First-principles data

PBEsol run on chalcopyrite zinc germanium diarsenide (I-42d), (100)-plane biaxial strain: +1% finished: energy relative to the unstrained structure = 1.205 meV atom⁻¹, average in-plane stress (tensile positive) = 1.033 GPa
rev-vdW-DF2 run on monoclinic LiCdI3 (C2/m), nanosheet, number of layers: 1 finished: theoretical band gap Eg = 2.8 eV
phonons alone in r²SCAN, at 300 K run on tetragonal ErGa6 (P4/nbm) finished: mean free path of conduction electrons at 300 K with the r2SCAN meta-GGA = 10.0 nm
r²SCAN+rVV10 run on triclinic C4H6N2O7SSr (P-1) finished: heat of formation = -1.1 eV per atom
r²SCAN+rVV10 run on CsVCl14 (C2) finished: me* (DOS) = 16 mₑ, conduction-band effective DOS at 300 K = 1.7e+21 per cm³, energy offset of the next same-spin conduction band = 0.22 eV, hole effective mass = 29 mₑ, hole effective mass parallel to the layers = 20 mₑ, DOS effective mass m*_DOS (holes) = 11 mₑ
r²SCAN+U run on rhombohedral Mg2CoWO6 (R3) finished: volume = 11 A^3/atom
r²SCAN+U run on rhombohedral Ce3PuO8 (R-3m) finished: energy above the convex hull = 0.0 meV atom⁻¹, ρ = 8.21 g/cm^3
HISS run on monoclinic Ta2PdS6 (C2/m), +1.5% (001) biaxial strain, out-of-plane dimension fixed finished: theoretical Eg^dir = 1.228 eV
r²SCAN+rVV10 shifted to the HSE06 gap run on monoclinic C5H8N2 (P21/c) finished: static refractive index n(0) = 1.66, ε∞ = 2.75, real part of the complex refractive index at 589 nm = 1.68, Δn(λ → ∞) = 0.191, refractive-index anisotropy at 589 nm = 0.207, Abbe number = 38
r²SCAN shifted to the HSE06 gap run on monoclinic Y(SeO4)F (C2/m) finished: threshold energy for direct absorption of 1 per micrometer = 6.83 eV, theoretical onset energy in excess of the band gap Eg = 0.41 eV, threshold energy for direct absorption of 10 per micrometer = 7.28 eV, direct absorption coefficient at 589 nm = 0.00 per μm, theoretical maximum power conversion efficiency of a 0.5 μm thick solar cell from direct absorption = 0.0 %
r²SCAN run on Ti4InAl (C2/m) finished: magnetic moment per atom = 0.0 μB per atom
r²SCAN+rVV10 and r²SCAN run on triclinic Bi2MgF12 (P-1) finished: centre of the most intense infrared absorption band = 543 cm^-1, IR intensity of the most intense mode = 554 km/mol, total infrared intensity = 2829 km/mol, highest longitudinal-optic (LO) polar mode frequency = 624 cm^-1
r²SCAN+rVV10 run on glassy Si0.457N0.543:H (30 at.% H, ρ = 2.261 g/cm³) (remark: a learned potential made the glass; this method failed its lab check; its conductivities tend to be low) finished: Allen-Feldman thermal conductivity at 300 K = 0.813 W m-1 K-1, thermal diffusivity (300 K) = 0.436 mm²/s
r²SCAN run on Cr2GaC (P63/mmc) (remark: without LO-TO splitting) finished: highest optical phonon frequency at Γ = 714 cm^-1
r²SCAN run on Sr2MnCrN4 (Pmmn) (remark: elastically unstable) finished: elastic modulus c11 = 210 GPa, elastic modulus c12 = 45.5 GPa, elastic modulus c13 = 53.1 GPa, elastic modulus c22 = 195 GPa, elastic modulus c23 = 79.8 GPa, elastic modulus c33 = 188 GPa
PBEsol run on SrPd2Al2 (I4/mmm), (103) surface finished: E_vac − EF = 3.7 eV